Calculated properties

crystal, space group, system, functional, distance from nickel to the furthest atom in its first coordination sphere [Å], lattice strain Δd/d0 of the (001) planes [%]
CoNi5, "C2/m, No. 12", (001) in-plane biaxial strain of +1%, DFT (PBEsol), 2.480, -0.578